Calculated properties

Within r²SCAN, Ti<sub>5</sub>AlSn<sub>2</sub> (space group I4/mcm) is found to have a unit cell volume of 575.5 Å³, a number of atoms in the cell of 32 and a volume per atom of 17.99 Å³.

FeBeSi (space group Fdd2) was studied in r²SCAN, where its unit-cell volume equals 229.7 Å³, its number of formula units Z equals 8 and its volume per atom equals 9.570 Å³.

Within r²SCAN+rVV10, CsKP (space group P-3m1) is found to have a unit cell volume (Z = 2) of 288.8 Å³.

Within r²SCAN, Ru3RhSn8 (space group P422) is found to have a unit-cell volume of 235.3 Å³, a number of formula units Z of 1 and a volume per atom of 19.61 Å³.

Within PET-OMat-S (machine-learned potential), Hg5STe4 (space group R3m) is found to have a volume of the unit cell (hexagonal axes) of 1048 Å³, a number of formula units Z of 3 and a volume per atom of 34.92 Å³.

Within r²SCAN, Sc3Pt2Sn3 (space group P-62m) is found to have a unit cell volume of 163.2 Å³, a number of atoms in the cell of 8 and a volume per atom of 20.41 Å³.

Ce<sub>2</sub>Co<sub>5</sub>P<sub>3</sub> (space group P-4m2) was studied in r²SCAN, where its unit cell volume equals 142.6 Å³ and its number of formula units Z equals 1.

beta-LiAsSe<sub>2</sub> was studied in GGA-PBE, where its unit cell volume equals 362.4 Å³, its number of atoms in the cell equals 16 and its volume per atom equals 22.65 Å³.

Within r²SCAN, InAl2GaAs3Sb (space group Cm) is found to have a cell volume (16 atoms) of 411.6 Å³.

LaPdIn (space group P-62m) was studied in r²SCAN, where its cell volume (Z = 3) equals 218.1 Å³.

Within r²SCAN, TaTiWMo (space group F-43m) is found to have a unit cell volume of 260.5 Å³ and a number of atoms in the cell of 16.

Within r²SCAN, TiNbC<sub>2</sub> (space group P4/mmm) is found to have a unit cell volume (4 atoms) of 42.89 Å³.

ZnSe (space group P6<sub>3</sub>/mmc) was studied in r²SCAN, where its conventional cell volume (Z = 2) equals 75.95 Å³.

Within MACE-MPA-0 (machine-learned potential), α-Na<sub>2</sub>UO<sub>4</sub> is found to have a conventional cell volume of 204.1 Å³ and a number of formula units Z of 2.

MgZr<sub>6</sub>Al<sub>3</sub>C<sub>8</sub> (space group Pm) was studied in r²SCAN, where its volume of the unit cell (Z = 1) equals 225.5 Å³.

Ba<sub>2</sub>Al<sub>9</sub> (space group Cmcm) was studied in r²SCAN, where its cell volume V equals 1012 Å³, its number of atoms in the cell equals 44 and its volume per atom equals 23.00 Å³.

Within GGA-PBEsol, BaIr (space group R-3m) is found to have a unit cell volume (hexagonal axes) of 432.0 Å³ and a number of atoms in the cell of 12.

Within GGA-PBEsol, ZrTiCu2 (space group P4mm) is found to have a unit-cell volume of 185.1 Å³ and a number of formula units Z of 3.

Ac<sub>8</sub>Rh<sub>3</sub>Pd<sub>21</sub> (space group P4/mmm) was studied in r²SCAN, where its unit cell volume equals 1252 Å³ and its number of atoms in the cell equals 64.

ScB3N4 (space group P-43m) was studied in GGA-PBEsol, where its conventional cell volume equals 61.79 Å³ and its number of atoms in the cell equals 8.

NaBeSb (space group P6<sub>3</sub>/mmc) was studied in HSE, where its unit cell volume equals 138.4 Å³ and its number of formula units Z equals 2.

Hg<sub>2</sub>AgAlTe<sub>4</sub> (space group I-42m) was studied in r²SCAN+rVV10, where its unit-cell volume equals 520.8 Å³ and its number of atoms in the cell equals 16.

CoAl<sub>4</sub> (space group R-3m) was studied in r²SCAN, where its volume of the unit cell (hexagonal axes) equals 216.4 Å³ and its number of formula units Z equals 3.

Within PET-OMat-S (machine-learned potential), TiGe (space group P6<sub>3</sub>/mmc) is found to have a cell volume of 87.26 Å³ and a number of formula units Z of 2.